Simulation summary

Q: What does r²SCAN give for Nb3Bi [Pm-3n]?
A: The mean linear thermal expansion coefficient at 300 K is 7.633 10⁻⁶/K, the mean Grüneisen parameter at 300 K is 1.856, the heat capacity at constant pressure at 300 K is 97.36 J/(mol K) and the entropy at 298.15 K is 136.52 J/(mol K).